Calculations on Ge1 O1 Sr3 (Pnma) with HSE06 yield a calculated least direct gap of 0.75 eV.
With r2SCAN, we obtain for Ca5 O13 V3 (P6₃/m) a magnetic moment of 0.00 μB per atom.
Calculations on S3 Se1 Zn4 (P4̄3m) (at 300 K) with r2SCAN yield a lattice thermal conductivity of 21 W/(m K), an isotopically pure lattice thermal conductivity of 22 W/(m K), a lattice thermal conductivity in 100 nm grains of 7.1 W/(m K), a lattice thermal diffusivity of 11 mm²/s, an isochoric heat capacity of 1.86 MJ/(m³ K) and a heat capacity weighted anharmonic linewidth percent of frequency of 1.5.
Calculations on Ba1 F1 Sb1 Se2 (P4/nmm) with r²SCAN+rVV10 shifted to the HSE06 gap yield a calculated onset above band gap of 0.00 eV, an onset of direct absorption at 10 per μm of 0.68 eV, a direct absorption at 589 nm of 76 per μm and an efficiency of an ideal solar cell 0.5 μm thick by direct absorption of 5.4 %.
Calculations on Ba1 In7 Mg5 (Imm2) with r2SCAN yield a resistivity times mean free path along worst axis of 19.8 ×10⁻¹⁶ Ω m².
Calculations on Y2AuAl (P4/mmm) with r2SCAN yield a unscreened plasma energy of free electrons of 4.46 eV, a lowest plasmon of 12.37 eV, a plasmonic quality −ε1/ε2 at 633 nm of 0.02, a sunlight absorbed by an opaque piece of 45 %, a daylight through a 10 nm film of 28 % and a width of hyperbolic range of 0.00 eV.
With r2SCAN, we obtain for Mn1 V5 W4 (P4/mmm) a mean spins with what they induce (Mn) of 2.39 μB.
With r2SCAN, we obtain for Ag12 In1 Zn3 (P4/mmm) a states at the Fermi level of 0.27 per eV per atom.
Calculations on Ag2CdSnSe4 (I-42m) with r²SCAN + spin-orbit coupling (remark: The undoped crystal's own electrons and holes change the coefficient by 10 μV/K or more up to 10¹⁸ per cm³ at 300 K, up to 10¹⁹ at 600 K and up to 10²⁰ at 900 K, and the second set's often at heavier doping and lower temperature too. Those values, of which some even have their sign reversed, hang on the gap, and on giving electrons and holes the same relaxation time. r2SCAN usually makes a gap too narrow. HSE06 gives these bands a gap of 0.65 eV) yield a undoped conductivity over relaxation time (300 K) of 0.079 ×10¹⁸ per Ω m s, a undoped conductivity over relaxation time (600 K) of 0.67 ×10¹⁸ per Ω m s and a undoped conductivity over relaxation time (900 K) of 1.8 ×10¹⁸ per Ω m s.
With r2SCAN, we obtain for a dilute Ru dopant in rock-salt titanium mononitride (remark: it replaces Ti) a heat of solution at saturation of 2.13 eV and a change of volume of 0.8 Å³ per solute atom.
Calculations on Mg1 Sc2 Se3 (Immm) with r2SCAN yield a formation energy of -1.64 eV per atom.
With HSE06, we obtain for B1 Ga1 P2 (P3m1) (+0.8% biaxial strain in the (10-10) plane) a calculated band gap of 0.97 eV.
With HSE06, we obtain for tetragonal SrC2 (I4/mmm) a calculated least direct gap of 3.82 eV.
With r2SCAN, we obtain for a Cu1 Pd1 Ta3(101) slab (I4mm) (terminated by Ta over Cu, Ta and Ta) a work function of 3.65 eV.
With r2SCAN, we obtain for Sr2TaNbO6 (Fm-3m) a shear modulus of 89.5 GPa, a Young's modulus of 233 GPa, a Poisson ratio of 0.30, a density of 6.88 g/cm³, a hydrostatic bulk modulus of 193 GPa and a universal anisotropy index of 0.87.
With r2SCAN, we obtain for As7 Ga8 Sb1 (F4̄3m) a mean linear thermal expansion (100 K) of 3.2 ppm/K, a mean linear thermal expansion (200 K) of 6.0 ppm/K, a mean linear thermal expansion (300 K) of 6.7 ppm/K, a mean linear thermal expansion (400 K) of 7.0 ppm/K, a mean linear thermal expansion (500 K) of 7.2 ppm/K and a mean linear thermal expansion (700 K) of 7.3 ppm/K.
Calculations on Al1 B12 C2 (Cm) with r²SCAN and HSE06 yield a highest polar longitudinal frequency of 1185 cm-1.
Calculations on In1 Rh1 Ru1 Ti1 (F4̄3m) with RPA@r²SCAN yield a formation energy of -0.63 eV per atom.
With r²SCAN with HSE06 band edges, we obtain for In on Cd's site in Cd2Si2AsP3 (C2) a transition level above valence band (+1/0) of 1.88 eV and a transition level below conduction band (+1/0) of 0.03 eV.
With r²SCAN+rVV10, we obtain for trigonal SrMg₂As₂(0001) with a tetragonal ZnGeP₂(110) overlayer a work of separation of 0.81 J/m², a shortest distance across of 2.45 Å and an interface dipole of 1.33 eV.
With r2SCAN, we obtain for a Na1 O3 Rb1 Ti1(010) slab (C2/c) (terminated by Rb over O) a surface energy of 0.62 J/m².
With r²SCAN+rVV10, we obtain for hexagonal ZrB₂(112̄0) with a cubic Pt(111) overlayer, fit 4 a work of separation of 5.21 J/m², a shortest distance across of 2.18 Å and a contact potential of 1.75 eV.
With PET-OMat-S (machine-learned potential), we obtain for As4 V1 (C2/c) a lowest optical phonon at the zone centre (negative if imaginary) of 81.02 cm⁻¹.
With r2SCAN, we obtain for Ag1 Cu7 (Pmmm) a plasma energy of 8.6 eV, a root mean square Fermi speed of 1.10 ×10⁶ m/s, a states of both spins at Fermi level of 0.28 per eV per atom, an electron phonon coupling lambda of 0.13, a transport electron phonon coupling of 0.14 and a phonon energy below which half of the transport coupling lies of 17 meV.